With PET-OMat-S (machine-learned potential), we obtain for ordered GaAs$_{0.5}$Sb$_{0.5}$ (Cm, No. 8) (uniaxially strained by +3% along [100]) a strain energy per atom of 6.865 meV atom⁻¹ and an axial stress under uniaxial loading (tensile positive) of 2.703 GPa.